crystal  space group  method  enthalpy of formation [eV/atom]
Yb2SiO4(CO3)  P-1  r²SCAN  -2.88